First-principles data

r²SCAN run on ScMnGe (P-62m) finished: energy above hull = 0.0 meV/atom, cohesive energy = 4.39 eV/atom, states at Fermi level = 0.61 per eV per atom, unenhanced Sommerfeld coefficient = 4.35 mJ/(mol K²), density = 5.53 g/cm³
PBEsol+DMFT run on PtPd4Ni4 (I4/mmm), (100) surface, 8.0 Å film finished: electronic heat capacity coefficient γ = 94.41 mJ/(mol K²)